Simulation summary

Crystal; Symmetry; System; Functional; Result
NbCo; P6₃/mmc, No. 194; neutral Nb vacancy (16-fold site), supercell size: 36 atoms; MS1; D(E) averaged from about 0.4 eV below to about 0.4 eV above E_F 1.071 states/eV per atom
cubic BaFeO3; Pm-3m; Ni substituting for Fe, 1 in 7; PBEsol; "D(E) averaged from about 0.4 eV below to about 0.4 eV above E_F 0.267 states/eV per atom; spin polarization near the Fermi level -28.98 %; total spin moment m_s of the cell 23.42 μB; largest on-site spin moment 2.729 μB"
MoMnGaC; P3̄m1, No. 164; -; r²SCAN; "D(E) averaged from about 0.4 eV below to about 0.4 eV above E_F 0.412 states/eV per atom; spin polarization near the Fermi level -23.02 %; largest on-site spin moment 2.459 μB"
Mo₆AlGe; Pm3̄, No. 200; -; r²SCAN; "D(E) averaged from about 0.4 eV below to about 0.4 eV above E_F 0.449 states/eV per atom; highest zone-center phonon frequency of the computed cell 351.6 cm^-1; formation energy referenced to the Pm3̄n phases of Mo₃Ge and Mo₃Al -14.08 meV/atom"
Zr₅Pb₃; P6₃/mcm, No. 193; -; PBEsol; D(E) averaged from about 0.4 eV below to about 0.4 eV above E_F 0.712 states/eV per atom
Ag3Cu3Al; R3m; Pd substituting for Ag (site 3 of 3), 1 in 12; HSEsol; D(E) averaged from about 0.4 eV below to about 0.4 eV above E_F 0.226 states/eV per atom
Rh₂Sb; Pnma, No. 62; neutral Sb vacancy, supercell size: 24 atoms; HSE06; D(E) averaged from about 0.4 eV below to about 0.4 eV above E_F 0.565 states/eV per atom
TaN (tantalum nitride); P6̄2m, No. 189; Ag dopant on a Ta site (3-fold site), x_Ag = 11.1%; MS-B86bl; D(E) averaged from about 0.4 eV below to about 0.4 eV above E_F 0.251 states/eV per atom
Ti2N; P-3m1; Se substituting for N, 1 in 9; PBEsol; D(E) averaged from about 0.4 eV below to about 0.4 eV above E_F 0.771 states/eV per atom
TiS (titanium monosulfide); P6̄m2, No. 187; -; LDA; D(E) averaged from about 0.4 eV below to about 0.4 eV above E_F 0.373 states/eV per atom
Nb₂MoWSe₁₀; P4̄m2, No. 115; -; r²SCAN; D(E) averaged from about 0.4 eV below to about 0.4 eV above E_F 0.426 states/eV per atom
Mg₃WPt₁₂; P4/mmm, No. 123; -; MS-PBEl; D(E) averaged from about 0.4 eV below to about 0.4 eV above E_F 0.663 states/eV per atom